Calculated properties

L10 iron platinum in #123 / TPSS / calculated band gap: 0.00 eV
Ba2ScAsS5O in #107 / DFT-HSE06 / calculated band gap: 0.00 eV